Calculated properties

r2SCAN predicts that Hf2SiO (P6_3/mmc, hexagonal) (+1% biaxial strain in the (0001) plane) (remark: without LO-TO splitting) has a maximum zone-center phonon frequency (no LO-TO splitting) of 449 cm⁻¹.